tetragonal VNi2Ir (I-4m2, No. 119) by DFT (r2SCAN) => CIE L* 86, CIE 1976 a* coordinate -2, b* (CIELAB color) -4, chroma in the CIE L*a*b* colour space 5
orthorhombic Zr5Ga (Cmmm, No. 65) by DFT (r2SCAN) => CIE L* 81, CIE 1976 a* coordinate 2, b* (CIELAB color) 3, chroma in the CIE L*a*b* colour space 4
monoclinic Y4Bi2SbSe (P2/m, No. 10) by r2SCAN+rVV10 => CIE L* 67, CIE 1976 a* coordinate 1, b* (CIELAB color) -1, chroma in the CIE L*a*b* colour space 1
UCu2P2 (P-3m1) by DFT (r2SCAN) => CIE L* 73, CIE 1976 a* coordinate 2, b* (CIELAB color) -1, chroma in the CIE L*a*b* colour space 2